{"formula": "BaMg2N2", "sg": "P-3m1", "xc": "HSE06 hybrid DFT", "calculated band gap Eg [eV]": 2.0}
{"formula": "NaO8Ta3", "sg": "Ibam", "xc": "HSE06 hybrid DFT", "calculated band gap Eg [eV]": 4.3}